Computed values

| formula | space group | functional | result |
|---|---|---|---|
| orthorhombic BaIn<sub>4</sub>Ni | Cmcm | r2SCAN | interband ε2 (0.5 eV) 76; interband ε2 (0.75 eV) 58; interband ε2 (1 eV) 46; interband ε2 (1.25 eV) 37; interband ε2 (1.5 eV) 30; interband ε2 (2 eV) 18 |
| tetragonal CrIr<sub>2</sub>Mo | P4/mmm | r2SCAN | interband ε2 (3 eV) 31; interband ε2 (5 eV) 10 |
| SrMg2PtGe | I4mm | r2SCAN | interband ε2 (0.5 eV) 19; interband ε2 (0.75 eV) 14; interband ε2 (1 eV) 14; interband ε2 (1.25 eV) 17; interband ε2 (1.5 eV) 19; interband ε2 (2 eV) 17 |
| monoclinic Ba<sub>2</sub>InSn<sub>3</sub> | Cm | r2SCAN | interband ε2 (3 eV) 17; interband ε2 (5 eV) 6.2 |
| orthorhombic Ag<sub>6</sub>Mg<sub>5</sub>Ni | Immm | r2SCAN | interband ε2 (0.5 eV) 67; interband ε2 (0.75 eV) 43; interband ε2 (1 eV) 31; interband ε2 (1.25 eV) 29; interband ε2 (1.5 eV) 20; interband ε2 (2 eV) 10 |
| hexagonal Al<sub>3</sub>RuSc<sub>3</sub>Si<sub>2</sub> | P-62m | r2SCAN | interband ε2 (0.5 eV) 21; interband ε2 (0.75 eV) 21; interband ε2 (1 eV) 27; interband ε2 (1.25 eV) 23; interband ε2 (1.5 eV) 20; interband ε2 (2 eV) 21 |
| tetragonal AsGe<sub>3</sub>Pt<sub>4</sub>Sr<sub>2</sub> | P-4m2 | r2SCAN | interband ε2 (0.5 eV) 60; interband ε2 (0.75 eV) 43; interband ε2 (1 eV) 32; interband ε2 (1.25 eV) 28; interband ε2 (1.5 eV) 21; interband ε2 (2 eV) 13 |
| hexagonal DyInNi | P-62m | r2SCAN | interband ε2 (3 eV) 15; interband ε2 (5 eV) 6.1 |